r²SCAN gives FeGe2 (Fm-3m) a cell volume V of 193.2 Å³ and a number of atoms in the cell of 12. SCAN gives NbAuGa (P6₃/mmc) a cell volume (Z = 2) of 98.53 Å³.